Simulation summary

Crystal & Symmetry & Theory & Result \\
\hline
tetragonal Zn$_5$S$_2$SeTe$_2$ & I$\bar{4}$m2 & PBE & unit-cell volume 487.6 Å³; number of formula units Z 2 \\
CsHN2MoO9 & P21/c & PBEsol & unit-cell volume (56 atoms) 932.0 Å³ \\
YLuTa2O8 & P2 & MACE-MPA-0 (machine-learned potential) & unit-cell volume (Z = 1) 151.1 Å³ \\
tetragonal CdAc$_2$O$_4$ & I4/mmm & r2SCAN & unit-cell volume 238.4 Å³; number of formula units Z 2 \\
ScNi5As & P4/mmm & r2SCAN & unit-cell volume 89.04 Å³; number of atoms in the cell 7 \\
BSiPN4 & R3 & HSE06 & unit-cell volume (hexagonal axes, Z = 3) 244.3 Å³ \\
tetragonal ZnPtHfMg & P4$_2$/mmc & r2SCAN+rVV10 & unit-cell volume (Z = 2) 134.6 Å³; volume per atom 16.83 Å³ \\
rhombohedral ZrYN$_2$ & R$\bar{3}$m & r2SCAN & unit-cell volume (hexagonal axes, Z = 3) 157.8 Å³ \\